GW (G₀W₀@r2SCAN) run on KSbO3 [R-3] finished: computed smallest direct gap = 5.80 eV, Z factor at the valence band edge = 0.77, spectral weight of the quasiparticle peak at the CBM = 0.84, computed SOC-corrected band gap = 5.59 eV, computed smallest same-k valence-to-conduction gap with SOC = 5.80 eV
HSE06 hybrid DFT run on NdZnPO [#166] (remark: 4f levels left out) finished: computed smallest direct gap = 2.06 eV, computed SOC-corrected band gap = 1.96 eV